Task: estimate the DFT-r2SCAN result for orthorhombic AsGd2LiS2 [#71].
Answer: total spin moment 0.00 μB per formula unit